Simulation summary

Compound; Space group; System; Theory; Remark; Result
neodymium metaborate (NdB3O6); C2/c; C_O, 8f (0.1, 0.31, 0.99); r2SCAN with HSE06 band edges; "further charges may be stable; 4f levels left out"; "(0/-1) defect level above the top of the valence band 3.13 eV; (0/-1) defect level below the bottom of the conduction band 4.25 eV; (-1/-2) defect level above the top of the valence band 4.09 eV; (-1/-2) defect level below the bottom of the conduction band 3.29 eV"
Ba2Ti4O9F2; C2/m; Vac_F; DD-RSH-CAM; further charges may be stable; (+1/0) defect level above the top of the valence band 4.93 eV
HgCdSeS; R3m; Li on Hg's site; r2SCAN+rVV10 with HSE06 band edges; -; "(0/-1) defect level above the top of the valence band 0.03 eV; (0/-1) defect level below the bottom of the conduction band 0.66 eV"
La3GaO6; Cmc21; Cl on O's site, site 4a at 0 0.45 0.7; HSE06; -; "(+1/-1) defect level above the top of the valence band 4.25 eV; (+1/-1) defect level below the bottom of the conduction band 1.23 eV"
ordered CuInSe0.5S1.5; C2; H_i; r2SCAN with HSE06 band edges; further charges may be stable; "(+1/-1) defect level above the top of the valence band 1.07 eV; (+1/-1) defect level below the bottom of the conduction band 0.02 eV"
CsAs2Se3; Pnma; Sb on Se's site, site 4c at 0.09 0.25 0.59; r2SCAN+rVV10 with HSE06 band edges; -; "(+2/+1) defect level above the top of the valence band 0.39 eV; (+2/+1) defect level below the bottom of the conduction band 1.68 eV; (+1/0) defect level above the top of the valence band 0.79 eV; (+1/0) defect level below the bottom of the conduction band 1.28 eV; (0/-1) defect level above the top of the valence band 0.84 eV; (0/-1) defect level below the bottom of the conduction band 1.23 eV"
Ag2CdGeTeSe3; Cm; F_Se, at (0.85, 0, 0.71), Wyckoff 2a; r2SCAN+rVV10 with HSE06 band edges; further charges may be stable; "(+1/-1) defect level above the top of the valence band 0.60 eV; (+1/-1) defect level below the bottom of the conduction band 0.09 eV"
magnesium tetraphosphide (MgP4); P2_1/c; S_P, Wyckoff position 4e at (0.25, 0.21, 0.75); r2SCAN with HSE06 band edges; -; "(+1/0) defect level above the top of the valence band 1.03 eV; (+1/0) defect level below the bottom of the conduction band 0.17 eV; (0/-1) defect level above the top of the valence band 1.17 eV; (0/-1) defect level below the bottom of the conduction band 0.03 eV"
IGZO (InGaZnO4); P2/m; Vac_In-Vac_O pair, alloy in an ordered configuration; PBE0; -; (0/-1) defect level above the top of the valence band 1.47 eV
magnesite (magnesium carbonate); -; Sc_Mg; DD-RSH-CAM; -; "(-2/-3) defect level above the top of the valence band 9.16 eV; (-2/-3) defect level below the bottom of the conduction band 0.99 eV"
barium azide (Ba(N3)2); P2_1/m; Si_N, Wyckoff position 2e at (0.35, 0.25, 0.89); HSE06; -; "(0/-1) defect level above the top of the valence band 2.43 eV; (0/-1) defect level below the bottom of the conduction band 2.66 eV"
PtSi3P2; P1; Se_P, at (0.44, 0.68, 0.33), Wyckoff 1a; DD-RSH-CAM; further charges may be stable; "(+1/0) defect level above the top of the valence band 0.79 eV; (+1/0) defect level below the bottom of the conduction band 0.01 eV"
BaTb2S4; Pnma; Tb_i; HSE06; "further charges may be stable; 4f levels left out"; "(+3/+2) defect level above the top of the valence band 2.05 eV; (+3/+2) defect level below the bottom of the conduction band 0.52 eV"
cubic yttrium(III) oxide; -; B_O; HSE06; further charges may be stable; "(+3/+2) defect level above the top of the valence band 3.56 eV; (+3/+2) defect level below the bottom of the conduction band 2.10 eV; (+2/0) defect level above the top of the valence band 4.25 eV; (+2/0) defect level below the bottom of the conduction band 1.41 eV; (0/-1) defect level above the top of the valence band 4.41 eV; (0/-1) defect level below the bottom of the conduction band 1.25 eV"
scheelite-type yttrium orthovanadate; -; native vanadium interstitial; DD-RSH-CAM; -; (0/-1) defect level above the top of the valence band 4.86 eV
galena (PbS); Fm-3m; P on S's site; r2SCAN+rVV10 with HSE06 band edges; -; "(0/-1) defect level above the top of the valence band 0.00 eV; (0/-1) defect level below the bottom of the conduction band 0.80 eV"